Computed values

B2 ruthenium aluminide in Pm3̄m, No. 221, pressure: 2.5 GPa by r2SCAN meta-GGA (remark: without LO-TO splitting) => highest phonon wavenumber at q = 0 (without LO–TO splitting) 330 cm-1
Rb₂PtCl₂F₄ in I4/mmm, No. 139 by r2SCAN+rVV10 => magnetization M 0.0 μB per atom